Computed values

With r2SCAN, we obtain for ordered Mg0.5Zn0.5Se0.5S0.5 in P3m1 a largest shear thickness coupling k2 of 3.4 %, a largest clamped film e31f of 0.36 C/m² and a largest harvesting figure of 1.7 GPa. With r²SCAN shifted to the HSE06 gap, we obtain for Rb2ZnF5 in P4/mmm a refractive index at long wavelengths of 1.58, an electronic permittivity of 2.48, a refractive index at 589 nm of 1.71, a birefringence at long wavelengths of 0.265, a birefringence at 589 nm of 0.449 and an onset of direct absorption at 1 per μm of 2.50 eV.